Computed values

compound; symmetry; theory; remark; result
AgLiCdSiS4; I-4; r2SCAN; -; unit cell volume (16 atoms) 341.5 Å³
ZrSe5; Cmcm; optB88-vdW; -; "unit cell volume 654.3 Å³; number of atoms in the cell 24"
BaZn2As2; P4/mmm; PBEsol; -; "unit cell volume 107.6 Å³; number of atoms in the cell 5"
MnP-type NiSi; -; LDA; -; unit cell volume (Z = 4) 92.03 Å³
GaAlSb2; R3m; PET-OMAD-S+D3(BJ) (machine-learned potential); -; "unit cell volume (hexagonal axes) 334.4 Å³; number of formula units Z 3"
Ag3CuSe2; R-3m; r2SCAN; -; "unit cell volume (hexagonal axes, Z = 3) 501.4 Å³; volume per atom 27.86 Å³"
Ba₂CuNpS₅; Cmc2₁; r2SCAN+rVV10; -; unit cell volume (36 atoms) 911.2 Å³
Ti₃Sn; Pm3̄m; SevenNet-l3i5 (machine-learned potential); -; unit cell volume (Z = 1) 72.35 Å³
In₄As₃Sb; Amm2; PBEsol; -; "unit cell volume 476.6 Å³; number of formula units Z 2"
CaGeS₂; Pm; PBEsol; -; unit cell volume (Z = 1) 85.85 Å³
K₃TcO₅; P3₁21; r2SCAN; -; unit cell volume (27 atoms) 461.7 Å³
ScB₃O₆; C2; r2SCAN; -; "unit cell volume 229.6 Å³; number of atoms in the cell 20; volume per atom 11.48 Å³"
Ba₂SrZr₃O₉; Pmm2; MACE-MPA-0 (machine-learned potential); -; unit cell volume (Z = 1) 228.5 Å³
InGa₂SbAs₂; C2; r2SCAN; -; "unit cell volume 319.2 Å³; number of atoms in the cell 12; volume per atom 26.60 Å³"
MnPtGa; F4̄3m; PBE; not the ground state; "unit cell volume 217.6 Å³; number of formula units Z 4"
YAgCuPb; F4̄3m; MACE-MPA-0 (machine-learned potential); -; "unit cell volume (16 atoms) 344.2 Å³; volume per atom 21.52 Å³"
ordered Cs₀.₅K₀.₅CaSb; P4mm; r2SCAN+rVV10; -; "unit cell volume 244.4 Å³; number of atoms in the cell 6"
Pb₃SnTe₄; P4/mmm; LDA; -; "unit cell volume (Z = 1) 254.0 Å³; volume per atom 31.75 Å³"
Cu₃Ag₃Al₂; P6̄2m; r2SCAN; -; unit cell volume (8 atoms) 116.3 Å³
Er₂LuC₂; P3m1; r2SCAN; -; "unit cell volume (20 atoms) 383.8 Å³; volume per atom 19.19 Å³"
BaCdCu; P-6m2; vdW-DF2; -; unit cell volume (Z = 1) 98.38 Å³
LiPb₂RhO₆; P2₁/c; r2SCAN; -; "unit cell volume (Z = 2) 234.0 Å³; volume per atom 11.70 Å³"
CdSnSSe; P4/mmm; PBEsol; -; "unit cell volume 92.02 Å³; number of formula units Z 1"
Zr2SeTe3; P3m1; PBE+D3(BJ); -; "unit cell volume 168.7 Å³; number of formula units Z 1"